{"compound": "Ba2TiMn3As4O2", "space_group": "Fmmm", "method": "DFT (PBEsol)", "remark": "not the ground state", "unit-cell volume (Z = 4) [Å³]": 865.5}
{"compound": "lanthanum nickel osmium oxide (La2NiOsO6)", "space_group": "No. 14", "method": "DFT (r2SCAN)", "unit cell volume (Z = 2) [Å³]": 247.4}
{"compound": "Sc-Hg-In compound Sc2HgIn", "space_group": "No. 225", "method": "hybrid DFT (HSE06)", "unit cell volume [Å³]": 352.1, "number of atoms in the cell": 16}
{"compound": "palladium sulfide (Pd2S)", "space_group": "No. 92", "method": "r2SCAN+rVV10", "volume of the unit cell [Å³]": 189.6, "number of formula units Z": 4}
{"compound": "ScRuIn3", "space_group": "Pm-3m", "method": "DFT (r2SCAN)", "unit cell volume [Å³]": 298.4, "number of atoms in the cell": 15}
{"compound": "LiSr3Ti5Ta3O21", "space_group": "No. 36", "method": "DFT (r2SCAN)", "cell volume (132 atoms) [Å³]": 1612, "volume per atom [Å³]": 12.21}
{"compound": "Ba5AuP", "space_group": "P21/m", "method": "r2SCAN+rVV10", "unit cell volume [Å³]": 684.6, "number of formula units Z": 2, "volume per atom [Å³]": 48.90}
{"compound": "strontium thallium nitride (Sr4Tl2N)", "space_group": "No. 141", "method": "DFT (r2SCAN)", "cell volume (Z = 4) [Å³]": 839.2}
{"compound": "chromium nitride (CrN)", "space_group": "No. 187", "method": "DFT (PBEsol)", "volume of the conventional unit cell (2 atoms) [Å³]": 15.61, "volume per atom [Å³]": 7.804}
{"compound": "dolomite-type BaSn(BO3)2", "method": "DFT (r2SCAN)", "unit cell volume (hexagonal axes) [Å³]": 387.6, "number of formula units Z": 3, "volume per atom [Å³]": 12.92}
{"compound": "Sr2Ho3Te6", "space_group": "C2/m", "method": "DFT (r2SCAN)", "volume of the conventional unit cell [Å³]": 766.9, "number of formula units Z": 2, "volume per atom [Å³]": 34.86}
{"compound": "Sn2Cd2SeTe3", "space_group": "No. 6", "method": "r2SCAN+rVV10", "volume of the conventional unit cell [Å³]": 265.0, "number of formula units Z": 1, "volume per atom [Å³]": 33.13}
{"compound": "CdO", "space_group": "I4/m", "method": "vdW-DF2", "unit-cell volume (Z = 8) [Å³]": 331.1}
{"compound": "face-centered cubic W", "method": "GFN1-xTB (tight binding)", "unit cell volume [Å³]": 67.42, "number of atoms in the cell": 4}
{"compound": "potassium silver platinum fluoride (KAgPtF6)", "space_group": "No. 163", "method": "DFT (r2SCAN)", "unit-cell volume [Å³]": 272.0, "number of formula units Z": 2}
{"compound": "chromium iron arsenide (CrFe2As)", "space_group": "No. 63", "method": "DFT (r2SCAN)", "unit cell volume (Z = 4) [Å³]": 221.1, "volume per atom [Å³]": 13.82}